V(CO3)2 [P21/c], at 300 K by r²SCAN+U => cubic-to-harmonic force ratio in percent at classical thermal displacements 13, four-phonon scattering as a percentage of all scattering of heat-carrying phonons 28, Wigner coherence term as a percentage of total κ_L 11
rhombohedral perovskite PrAlO₃, at T = 600 K by DFT (r2SCAN) => cubic-to-harmonic force ratio in percent at classical thermal displacements 16, four-phonon scattering as a percentage of all scattering of heat-carrying phonons 15, Wigner coherence term as a percentage of total κ_L 19